Crystal; Space group; Case; Functional; Remark; Result
HfPtSSe3; P3m1; at 1.5 GPa; rVV10; -; lowest optical phonon at the zone centre (negative if imaginary) 29.05 cm⁻¹
N₈H₂₀P₄O₁₂; P1̄; -; r2SCAN+rVV10; -; bulk modulus 26 GPa
manganese chromium fluoride (Mn₂CrF₆); P4₂/mnm; -; r2SCAN+U shifted to the HSE06 gap; -; "refractive index at 589 nm (across c) 1.52; refractive index at 589 nm (along c) 1.53"
Mn2HgCd; P4/mmm; double counting: following, bands: r2scan, kelvin: 600; r2SCAN+DMFT at 600 K; -; magnetic ions' share of the states at the poorer edge of the gap by DMFT, taken as 0 if there is no gap or a wide band sets it 0.00 %
ZnSc4N3; P63/mmc; -; DFT (r2SCAN); -; "wavelength (dip in reflectance) 570 nm; reflectance (dip in reflectance) 20 %"
strontium hafnium niobium oxide (SrHfNb₂O₈); P3̄m1; on the lattice of SrHfV2O8; DFT (r2SCAN); without LO-TO splitting; highest zone-center phonon 1043 cm-1
Sr2Pd3; Cmce; -; DFT (r2SCAN); -; "shear modulus 25 GPa; Young's modulus 66 GPa"
potassium yttrium copper selenide (K₂Y₄Cu₄Se₉); C2/m; -; DFT (r2SCAN); -; "field gradient Vzz (K) -0.83 ×10²¹ V/m²; field gradient's asymmetry (K) 0.01; quadrupole coupling size (K) 1.21 MHz; highest NQR line (K) 0.605 MHz"